Simulation summary

We ran DFT-PBEsol on FeCoGa2 (P2_1, No. 4) and found that its average Ga-site bond length (13 nearest neighbors) is 2.650 Å.